Calculated properties

When Y₈Si₃PTe₃ in No. 166 is calculated with r2SCAN+rVV10, the unit cell volume (hexagonal axes, Z = 3) is 1260 Å³ and the volume per atom is 28.00 Å³.
We ran HSEsol+SOC on BaLiSn intermetallic in No. 194 and found that its unit cell volume (Z = 2) is 189.9 Å³ and its volume per atom is 31.66 Å³.
We ran PBE+D3(BJ) on hexagonal close-packed Zn and found that its unit cell volume is 28.52 Å³, its number of atoms in the cell is 2 and its volume per atom is 14.26 Å³.
We ran vdW-DF-C09 on Zn₂SSe in No. 160 and found that its unit cell volume (hexagonal axes) is 248.4 Å³, its number of formula units Z is 3 and its volume per atom is 20.70 Å³.
When Zr₃Bi intermetallic in No. 194 is calculated with DFT (r2SCAN), the unit cell volume (8 atoms) is 183.8 Å³ and the volume per atom is 22.97 Å³.
When the yttrium arsenide Y₄As₃ in No. 166 is calculated with r2SCAN+rVV10, the unit cell volume (hexagonal axes, Z = 3) is 557.1 Å³.
We ran r2SCAN+rVV10 on palmierite-type Ba3Nb2O8 in R-3m and found that its unit cell volume (hexagonal axes) is 668.1 Å³, its number of formula units Z is 3 and its volume per atom is 17.13 Å³.
When the yttrium bismuth oxide YBiO₄ in No. 141 is calculated with DFT (r2SCAN), the unit cell volume (Z = 4) is 374.1 Å³.